DFT results

MgNiRh [Imma] | r2SCAN | Bader volume averaged over Mg sites: 5.7 Å^3 | Bader volume averaged over Ni sites: 14.9 Å^3 | Bader volume averaged over Rh sites: 22.1 Å^3